* ordered In0.75Ga0.25P (space group P-43m, no. 215), (1 0 0)-oriented surface, terminated by a half layer of In, with 2 P beneath: r²SCAN surface energy 1.03 J m⁻²
* GeAs2O7 (space group P-1, no. 2), (0 1 0)-oriented surface, terminated by a half layer of Ge, with O beneath: r²SCAN outward displacement of the outermost Ge atoms relative to the slab centre -1.39 Å
* HfTa3C4 (space group Pm-3m): r²SCAN reflectance at a wavelength of 450 nm 26 %, reflectance at a wavelength of 550 nm 40 %, reflectance at a wavelength of 633 nm 61 %, reflectance at a wavelength of 650 nm 64 %
* Al6NP4As (space group P3m1, no. 156), 2 GPa: GFN1-xTB (tight binding) atomic volume 19.5 Å3/atom
* La6Cu5Au (space group Immm): r²SCAN atomic volume 24.8 Å3/atom
* BaHI2 (space group C2/m, no. 12): r2SCAN+rVV10 shifted to the HSE06 gap principal refractive index at 589 nm (axis close to the bc-plane normal) 1.88, refractive index for 589 nm light polarised parallel to the b-axis 1.93, principal refractive index at 589 nm (axis inclined 5° to c) 1.94
* CuTe5 (space group P-3m1): rev-vdW-DF2 net magnetic moment μ 0.00 μ_B/atom
* Ba2SrWSe6 (barium strontium tungsten selenide) (space group C2/m, no. 12): GGA-PBEsol atomic volume 29.2 Å3/atom
* GaZnON (space group Pca21, no. 29): r²SCAN (remark: without LO-TO splitting) highest optical phonon frequency at Γ 709 cm⁻¹
* Nb2MnFe5B2 (space group P4/mbm): r²SCAN average net Bader charge per Nb atom 1.20 e, average net Bader charge per Mn atom 0.23 e, average net Bader charge per Fe atom -0.20 e, average net Bader charge per B atom -0.83 e
* MgNiRhGe (space group F-43m): r²SCAN average net Bader charge per Mg atom 1.61 e, average net Bader charge per Ni atom -0.40 e, average net Bader charge per Rh atom -1.14 e, average net Bader charge per Ge atom -0.07 e
* La4AgC (lanthanum silver carbide) (space group C2/c, no. 15): r²SCAN μ0M 0.082 T, spin polarisation at the Fermi level 9 %
* ordered Mg0.25Zn0.75Ni (space group P4/mmm, no. 123): r²SCAN formation enthalpy -0.22 eV atom⁻¹
* ZnInGaO4 (zinc indium gallium oxide) (space group R3m, no. 160), Li-on-Zn substitution (Li_Zn): r2SCAN with HSE06 band edges photoluminescence linewidth at 300 K for recombination of a conduction-band electron with the defect in charge state 0 0.56 eV
* YMn6Ga6 (space group Imm2): r²SCAN n(Ga 4p) per atom summed over filled states 2.4, DOS-weighted average of E − EF over occupied Ga 4p states -3.22 eV
* spinel Y2MgS4 (space group Fd-3m), Al on Mg's site, in the growth that favours it most: r2SCAN with HSE06 band edges (remark: further charges may be stable) charge-state +1 formation energy (EF at the VB maximum) -2.00 eV, charge-state 0 formation energy (EF at the VB maximum) 0.73 eV
* RhCeAsO (space group P4/nmm, no. 129): r²SCAN net magnetic moment μ 0.00 μ_B/atom
* La-Cu-Zn-Ga compound La2Cu3ZnGa4 (space group P-4m2, no. 115): r²SCAN bulk modulus K 90 GPa
* CdPb2SSe2 (space group I4mm, no. 107), neutral interstitial Pb (Pb_i), 30-atom supercell, referenced to the pure elements: MS-B86bl (remark: doubtful: it includes the strain energy of another functional's geometry) formation energy E_f 3.07 eV
* BaCu2S2 (space group I41/amd): r²SCAN shortest Cu–S distance 2.14 Å, shortest Ba–S distance 3.16 Å
* a-Ta0.59Ba0.23Si0.18O2.065: r2SCAN+rVV10 (remark: a learned potential made the glass; this method failed its lab check; its conductivities tend to be low) 100 K thermal conductivity by the Allen-Feldman (AF) method 0.311 W/mK, 150 K thermal conductivity by the Allen-Feldman (AF) method 0.403 W/mK, 200 K thermal conductivity by the Allen-Feldman (AF) method 0.469 W/mK, 250 K thermal conductivity by the Allen-Feldman (AF) method 0.518 W/mK, 400 K thermal conductivity by the Allen-Feldman (AF) method 0.603 W/mK, 500 K thermal conductivity by the Allen-Feldman (AF) method 0.632 W/mK
* beta-MoFeO4: r2SCAN+U+rVV10 max. atomic moment 3.45 μ_B, μ0M 0.00 T, energy advantage of parallel spin alignment over the best alternative arrangement -1 meV per magnetic atom
* Mg-Hf-Pt-Zn compound MgHfPtZn (space group F-43m, no. 216), (001) biaxial strain, ε = -0.75%: DFT-LDA average DOS within approximately ±0.2 eV of the Fermi level 0.422 states/eV per atom, avg. Fermi velocity vF 4.190 10⁵ m/s, total energy per atom referenced to zero strain 0.754 meV atom⁻¹, average in-plane stress (σxx + σyy)/2 (tensile > 0) -1.056 GPa
* ordered Hf0.5Zr0.5O2 (space group Pc, no. 7), Ta_i migration, ordered ferroelectric, charge state +2, unpaired electrons: 1: r²SCAN migration barrier Em in the [0 0 1] direction 2.38 eV, upper bound on the migration barrier in the (0 1 0) plane 2.42 eV
* W4SiTe8 (space group F-43m, no. 216): r2SCAN+rVV10 density ρ 9.26 g/cm^3, decomposition energy (negative if stable) 118 meV atom⁻¹, energy of cohesion 4.51 eV atom⁻¹, N(EF) 0.22 per eV per atom
* β-Lu2Si2O7, Mo-on-Si substitution (Mo_Si), 1 of 6 replaced: HSE a-axis length 6.734 Å, b 8.951 Å, c 4.848 Å, average nearest-neighbor distance at the 4-coordinate dopant site 1.891 Å, volume change per atom 2.993 %
* Cu2MoO5 (space group C2/m): r²SCAN hole mass along the b-axis 3.0 m₀, hole effective mass along a 6.2 m₀, mh* (⊥ ab plane) 9.6 m₀
* β-GaAgO2: r²SCAN single-crystal elastic constant C44 21.8 GPa, single-crystal elastic constant C55 15.7 GPa, single-crystal elastic constant C66 7.8 GPa
* GaCuTeS (space group Cc, no. 9), Si-on-Ga substitution (Si_Ga), at the allowed chemical potentials that minimize its formation energy: r2SCAN with HSE06 band edges charge-state +1 formation energy (EF at the VB maximum) 0.10 eV, charge-state 0 formation energy (EF at the VB maximum) 1.54 eV, charge-state -1 formation energy (EF at the VB maximum) 2.99 eV
* Ba3PbO4 (barium lead oxide) (space group C2/m, no. 12): r²SCAN single-crystal elastic constant C46 1.3 GPa
* AlSiCN (space group P3m1, no. 156): G0W0 with the Wannier-Mott model (from r2SCAN) (remark: estimated for the indirect exciton, with the direct one at 5.72 eV, and with the binding by the Wannier-Mott model) computed optical bandgap at the G0W0/BSE level 4.81 eV
* CsHBrI (space group Pm, no. 6): PET-MAD-S 1.6 (machine-learned potential) minimum optical phonon frequency ω_min at the Γ point (imaginary modes negative) 33.06 cm⁻¹